Task: estimate the r²SCAN+rVV10 result for trigonal GeSc₄STe₆ [No. 164].
Answer: unit cell volume 335.3 Å³, number of atoms in the cell 12 and volume per atom 27.94 Å³

Task: estimate the PBEsol result for CuIr [P-6m2].
Answer: volume of the conventional unit cell 26.09 Å³, number of formula units Z 1 and volume per atom 13.04 Å³